Calculated properties

With r2SCAN, we obtain for LaCuAl3 (I-4m2) an ε2 at 3 eV excluding the intraband (Drude) term of 14 and an ε2 at 5 eV excluding the intraband (Drude) term of 8.6.
Calculations on Nb5VIrAu (Pmm2) with PET-OMat-S (machine-learned potential) yield a polycrystalline shear wave velocity of 2.635 km s⁻¹ and an elastic Debye temperature θD of 341.1 K.